Simulation summary

orthorhombic Y2Pt intermetallic [Pnma, No. 62] | r²SCAN | electronic density of states N(EF) with SO coupling: 0.95 per eV per atom | atomisation energy per atom including spin-orbit effects: 5.43 eV atom⁻¹
tetragonal La2Pt4Ga3As (lanthanum platinum gallium arsenide) [P-4m2, No. 115] | r²SCAN | electronic density of states N(EF) with SO coupling: 0.52 per eV per atom
orthorhombic LaAu5Ga3 intermetallic [Cmcm, No. 63] | r²SCAN | electronic density of states N(EF) with SO coupling: 0.33 per eV per atom
tetragonal Y2IrPd intermetallic [P4/mmm, No. 123] | r²SCAN | electronic density of states N(EF) with SO coupling: 0.64 per eV per atom
tetragonal Li4Zn2SnGe (lithium zinc tin germanide) [P-4m2, No. 115] | r²SCAN | electronic density of states N(EF) with SO coupling: 0.016 per eV per atom
tetragonal ordered HgTe0.5Se0.5 [I-42d, No. 122] | r2SCAN+rVV10 | electronic density of states N(EF) with SO coupling: 0.00 per eV per atom
Sc2Ru3Ir [P63/mmc] | r²SCAN | electronic density of states N(EF) with SO coupling: 0.82 per eV per atom | atomisation energy per atom including spin-orbit effects: 6.00 eV atom⁻¹
cubic ZrAgAuIn intermetallic [F-43m, No. 216] | r²SCAN | electronic density of states N(EF) with SO coupling: 0.36 per eV per atom
monoclinic PtAu5 intermetallic [C2/m, No. 12] | r²SCAN | electronic density of states N(EF) with SO coupling: 0.33 per eV per atom
monoclinic Ba6AuP2 (barium gold phosphide) [C2/m, No. 12] | r2SCAN+rVV10 | electronic density of states N(EF) with SO coupling: 0.46 per eV per atom
orthorhombic Sr2Pt3Si (strontium platinum silicide) [Pmm2, No. 25] | r²SCAN | electronic density of states N(EF) with SO coupling: 0.42 per eV per atom
orthorhombic GaBi intermetallic [Fmmm, No. 69] | r2SCAN+rVV10 | electronic density of states N(EF) with SO coupling: 0.44 per eV per atom
PuGa6 [P4/nbm] | r²SCAN | electronic density of states N(EF) with SO coupling: 0.47 per eV per atom
hexagonal PtGe (platinum germanide) [P63/mmc, No. 194] | r²SCAN | electronic density of states N(EF) with SO coupling: 0.41 per eV per atom
tetragonal Hg2TcO4 (mercury technetium oxide) [I-42m, No. 121] | r2SCAN+rVV10 | electronic density of states N(EF) with SO coupling: 0.11 per eV per atom
monoclinic La4Pt5Au2 intermetallic [P2/m, No. 10] | r²SCAN | electronic density of states N(EF) with SO coupling: 0.42 per eV per atom
Pt6ZnGa [P4/mmm] | r²SCAN | electronic density of states N(EF) with SO coupling: 0.78 per eV per atom
monoclinic Pd4GaBi5 intermetallic [C2/m, No. 12] | r²SCAN | electronic density of states N(EF) with SO coupling: 0.36 per eV per atom
hexagonal Hf3Ir2PdAl3 intermetallic [P-62m, No. 189] | r²SCAN | electronic density of states N(EF) with SO coupling: 0.44 per eV per atom
Rb2PaTe3O12 [R-3m] | r²SCAN | electronic density of states N(EF) with SO coupling: 0.08 per eV per atom
tetragonal Sc2WIr5B2 (scandium tungsten iridium boride) [P4/mbm, No. 127] | r²SCAN | electronic density of states N(EF) with SO coupling: 0.53 per eV per atom | atomisation energy per atom including spin-orbit effects: 6.69 eV atom⁻¹
Sn2AsSe [I41/amd] | r2SCAN+rVV10 | electronic density of states N(EF) with SO coupling: 0.35 per eV per atom
ScCu4Au [F-43m] | r²SCAN | electronic density of states N(EF) with SO coupling: 0.51 per eV per atom
monoclinic Ca2Pd6Bi intermetallic [C2/m, No. 12] | r²SCAN | electronic density of states N(EF) with SO coupling: 0.44 per eV per atom